r²SCAN gives ErAsTe (Pnma, orthorhombic) a mean Bader basin volume (Er) of 15.9 Å³, a mean Bader basin volume (As) of 24.2 Å³ and a mean Bader basin volume (Te) of 34.0 Å³.

r²SCAN+U gives Cs4PuO5 (I4, tetragonal) a mean Bader basin volume (Cs) of 35.0 Å³, a mean Bader basin volume (Pu) of 17.1 Å³ and a mean Bader basin volume (O) of 17.2 Å³.

r²SCAN+rVV10 predicts that Rb2USb2S6 (C2/m, monoclinic) has a mean Bader basin volume (Rb) of 28.6 Å³, a mean Bader basin volume (U) of 19.9 Å³, a mean Bader basin volume (Sb) of 20.5 Å³ and a mean Bader basin volume (S) of 32.0 Å³.

r²SCAN predicts that ordered Pd3In0.5Ga0.5 (P4/mmm, tetragonal) has a mean Bader basin volume (Pd) of 16.0 Å³, a mean Bader basin volume (In) of 14.6 Å³ and a mean Bader basin volume (Ga) of 12.0 Å³.